Computed values

Hg4 S3 Se2 Zn1 [#160] was studied in PET-OMAD-S (machine-learned potential), where its conventional cell volume (hexagonal axes) equals 760.7 Å³, its number of formula units Z equals 3 and its volume per atom equals 25.36 Å³.
Within DFT-r2SCAN, In1 S2 Se2 Ta2 [#44] is found to have a unit cell volume (14 atoms) of 323.8 Å³.
Within DFT-r2SCAN, BaZnO [P4/nmm] is found to have a unit cell volume (12 atoms) of 237.0 Å³.
Within DFT-r2SCAN, GdFe3Si2 [P63/mmc] is found to have a unit cell volume of 181.8 Å³ and a number of atoms in the cell of 12.
Ag1 Al3 Au2 Ca1 Y2 [#38] was studied in DFT-r2SCAN, where its cell volume (18 atoms) equals 379.1 Å³.
Within DFT-r2SCAN, Se1 Sn3 Sr1 Te3 [#38] is found to have a cell volume V of 522.4 Å³, a number of formula units Z of 2 and a volume per atom of 32.65 Å³.
As1 Se2 Zr3 [#187] was studied in DFT-r2SCAN, where its volume of the unit cell equals 122.0 Å³, its number of formula units Z equals 1 and its volume per atom equals 20.34 Å³.
Within MACE-MPA-0 (machine-learned potential), tantalum nickel boride (TaNiB) [#63] is found to have a conventional cell volume of 133.5 Å³ and a number of formula units Z of 4.
ZrPtGe [P63mc] was studied in TM, where its unit cell volume equals 105.2 Å³, its number of atoms in the cell equals 6 and its volume per atom equals 17.54 Å³.
zirconium chromium phosphide (Zr₂Cr₃₀P₁₉) [#174] was studied in DFT-r2SCAN, where its conventional cell volume equals 655.4 Å³, its number of atoms in the cell equals 51 and its volume per atom equals 12.85 Å³.
Within EAM (force field), the Cu-Pd-Ti compound CuPdTi₂ [#6] is found to have a conventional cell volume (Z = 1) of 63.35 Å³.
NiSbS [P213] was studied in DFT-PBEsol, where its unit cell volume equals 201.1 Å³, its number of formula units Z equals 4 and its volume per atom equals 16.75 Å³.
Within DFT-r2SCAN, LiNbO3-type ZnTiO3 [R3c] is found to have a volume of the unit cell (hexagonal axes) of 308.8 Å³, a number of formula units Z of 6 and a volume per atom of 10.29 Å³.
LaThPbSb [Pmm2] was studied in DFT-PBEsol, where its cell volume V equals 528.2 Å³, its number of atoms in the cell equals 16 and its volume per atom equals 33.01 Å³.
spinel ZnCr₂Se₄ was studied in DFT (LDA), where its unit-cell volume equals 1102 Å³ and its number of atoms in the cell equals 56.
Al1 B1 In1 P3 [#31] was studied in optPBE-vdW, where its unit-cell volume (12 atoms) equals 230.2 Å³.